Simulation summary

According to DFT (r2SCAN), Au6Ga2Zn [C2/m, #12] has a mean Bader basin volume (Au) of 21.6 Å³, a mean Bader basin volume (Zn) of 13.1 Å³ and a mean Bader basin volume (Ga) of 13.5 Å³.

At the DFT (r2SCAN) level, AlPSZn [R3m, #160] (600 K) shows a median free path (heat carriers) of 58 nm, a median speed (heat carriers) of 3.3 km/s and a median lifetime (heat carriers) of 16 ps.